Cd2SnO4 (Pbam) was studied in perturbation theory (r2SCAN), where its high-frequency dielectric constant used as input to AMSET equals 4.7.
Within perturbation theory (r2SCAN), Ga2SiTe (I-42d, no. 122) (temperature: 600, bands: hse06, carriers: holes, doping: 19) is found to have a high-frequency dielectric constant used as input to AMSET of 12.2.
Al2SbP (I-42d) was studied in perturbation theory (r2SCAN), where its high-frequency dielectric constant used as input to AMSET equals 9.1.
the lanthanum indium sulfide LaIn3S6 (P2_1/m, no. 11) was studied in perturbation theory (r2SCAN), where its high-frequency dielectric constant used as input to AMSET equals 7.6.
Within perturbation theory (r2SCAN), As2Te3 (P2_1/c, no. 14) (temperature: 300, bands: hse06, carriers: holes, doping: 19) is found to have a high-frequency dielectric constant used as input to AMSET of 14.9.
Co3Ge3RhSn3Te6 (R3, no. 146) was studied in perturbation theory (r2SCAN), where its high-frequency dielectric constant used as input to AMSET equals 21.9.
alpha-SnSe (Pnma) (temperature: 600, bands: hse06, carriers: electrons, doping: 19) was studied in perturbation theory (r2SCAN), where its high-frequency dielectric constant used as input to AMSET equals 16.2.